Computed values

| compound | symmetry | method | remark | result |
|---|---|---|---|---|
| AgMn2GaSe4 | I-42m | HSE06 | not the ground state | theoretical energy band gap 1.55 eV |
| La4BiAs2Se | P2/m | r2SCAN+rVV10 | - | real part of the dielectric constant at a wavelength of 633 nm 8.8; imaginary dielectric function ε2(633 nm) 6.8 |